When rhombohedral AgCoS₂ (R-3m, rhombohedral) is calculated with PET-MAD, harmonic (on a structure that the potential relaxed and DFT didn't), the upper-to-lower edge frequency ratio of the lowest phonon band gap (machine-learning potential, 1 if no gap) is 1, the zero-point energy from a machine-learned potential is 45.4 meV/atom, the MLIP vibrational entropy S_vib at 298 K is 113.2 J/(mol K) and the harmonic heat capacity at 298 K by a learned potential is 86.8 J/(mol K).